Calculated properties

CaAuInGa (C2/m)
functional: DFT (r2SCAN)
CIE 1976 lightness: 80
redness (a*): 2
CIELAB b*: -4
chroma (C*ab): 5

Ag6Zn6In (P6/mmm)
functional: DFT (r2SCAN)
CIE 1976 lightness: 90
redness (a*): 2
CIELAB b*: 1
chroma (C*ab): 2

Sc2AlGe (P21/m)
functional: DFT (r2SCAN)
CIE 1976 lightness: 73
redness (a*): -3
CIELAB b*: 0.00
chroma (C*ab): 3

Sr4ZnTi3O12 (Im-3m)
functional: DFT (r2SCAN)
CIE 1976 lightness: 31
redness (a*): -5
CIELAB b*: -16
chroma (C*ab): 17

Sr2Ge2Si (C2/m)
functional: DFT (r2SCAN)
CIE 1976 lightness: 69
redness (a*): 1
CIELAB b*: -3
chroma (C*ab): 3

Ba2PtZn2 (C2/m)
functional: DFT (r2SCAN)
CIE 1976 lightness: 77
redness (a*): -1
CIELAB b*: 12
chroma (C*ab): 12

Sc4Ni3Rh (Pmmm)
functional: DFT (r2SCAN)
CIE 1976 lightness: 66
redness (a*): 10
CIELAB b*: 1
chroma (C*ab): 10

SrNiZn3 (Cmcm)
functional: DFT (r2SCAN)
CIE 1976 lightness: 80
redness (a*): 1
CIELAB b*: 2
chroma (C*ab): 2

Zr3Te4S2 (P3m1)
functional: r²SCAN+rVV10
CIE 1976 lightness: 69
redness (a*): 6
CIELAB b*: 19
chroma (C*ab): 20

Zr3NbSb (C2/m)
functional: DFT (r2SCAN)
CIE 1976 lightness: 81
redness (a*): -2
CIELAB b*: 3
chroma (C*ab): 4

Ti4Ni2C (Fd-3m)
functional: DFT (r2SCAN)
CIE 1976 lightness: 76
redness (a*): -2
CIELAB b*: -9
chroma (C*ab): 9

Mg2Ni2H5 (P4/mmm)
functional: DFT (r2SCAN)
CIE 1976 lightness: 75
redness (a*): -7
CIELAB b*: 8
chroma (C*ab): 10

Zr2Co (Pnma)
functional: DFT (r2SCAN)
CIE 1976 lightness: 78
redness (a*): 0.00
CIELAB b*: -4
chroma (C*ab): 4

HfAu6In (C2/m)
functional: DFT (r2SCAN)
CIE 1976 lightness: 84
redness (a*): 1
CIELAB b*: 5
chroma (C*ab): 5

IrZn2Si (P6_3/mmc)
functional: DFT (r2SCAN)
CIE 1976 lightness: 71
redness (a*): 0.00
CIELAB b*: 1
chroma (C*ab): 1

Ca2Au4Zn3In (P-4m2)
functional: DFT (r2SCAN)
CIE 1976 lightness: 90
redness (a*): 0.00
CIELAB b*: 5
chroma (C*ab): 5

LaNi2Si (R-3m)
functional: DFT (r2SCAN)
CIE 1976 lightness: 79
redness (a*): 3
CIELAB b*: 7
chroma (C*ab): 7

V4ZnC2S (P-6m2)
functional: DFT (r2SCAN)
CIE 1976 lightness: 77
redness (a*): 1
CIELAB b*: -5
chroma (C*ab): 5

Y4Ru2In5 (P2/m)
functional: DFT (r2SCAN)
CIE 1976 lightness: 79
redness (a*): 2
CIELAB b*: 9
chroma (C*ab): 9

Sc3Ni2Al4 (P-6)
functional: DFT (r2SCAN)
CIE 1976 lightness: 80
redness (a*): -2
CIELAB b*: 5
chroma (C*ab): 5

Mo5SiB2 (I4/mcm)
functional: DFT (r2SCAN)
CIE 1976 lightness: 79
redness (a*): 4
CIELAB b*: 7
chroma (C*ab): 8

TmCu2In (Fm-3m)
functional: DFT (r2SCAN)
CIE 1976 lightness: 77
redness (a*): -6
CIELAB b*: 9
chroma (C*ab): 10

Ho6Cu16Al7 (Fm-3m)
functional: DFT (r2SCAN)
CIE 1976 lightness: 80
redness (a*): 3
CIELAB b*: 6
chroma (C*ab): 7

Mg4NiAu3 (P4/mmm)
functional: DFT (r2SCAN)
CIE 1976 lightness: 91
redness (a*): 0.00
CIELAB b*: 0.00
chroma (C*ab): 0.00

ordered TiFeIrIn0.5Ga0.5 (P-4m2)
functional: DFT (r2SCAN)
CIE 1976 lightness: 74
redness (a*): 3
CIELAB b*: -4
chroma (C*ab): 5

MgCo2Ga2 (P4/mbm)
functional: DFT (r2SCAN)
CIE 1976 lightness: 78
redness (a*): 1
CIELAB b*: 5
chroma (C*ab): 5

LaYAgZn (P4mm)
functional: DFT (r2SCAN)
CIE 1976 lightness: 78
redness (a*): 5
CIELAB b*: 0.00
chroma (C*ab): 5

In3TeSe3 (R-3)
functional: r²SCAN+rVV10
CIE 1976 lightness: 63
redness (a*): -2
CIELAB b*: -3
chroma (C*ab): 4

BaZrAs2 (R3m)
functional: r²SCAN+rVV10
CIE 1976 lightness: 62
redness (a*): 8
CIELAB b*: -2
chroma (C*ab): 8

YNiGaGe2 (Cmmm)
functional: DFT (r2SCAN)
CIE 1976 lightness: 76
redness (a*): -1
CIELAB b*: 1
chroma (C*ab): 1

Y2PtZn (P2_1/m)
functional: DFT (r2SCAN)
CIE 1976 lightness: 79
redness (a*): 0.00
CIELAB b*: 11
chroma (C*ab): 11

Pt8SiB2 (C2/m)
functional: DFT (r2SCAN)
CIE 1976 lightness: 81
redness (a*): -2
CIELAB b*: 2
chroma (C*ab): 3